1. orthorhombic Ru3Ir (Pmm2, no. 25), 99Ru Mössbauer resonance: r2SCAN mean isomer shift against Ru metal -0.04 mm/s
2. trigonal Ti2Ru4Ga3 (P-3m1, no. 164), 99Ru Mössbauer resonance: r2SCAN mean isomer shift against Ru metal -0.36 mm/s
3. tetragonal Mo2Ru3Ga (P4/mmm, no. 123), 99Ru Mössbauer resonance: r2SCAN mean isomer shift against Ru metal -0.13 mm/s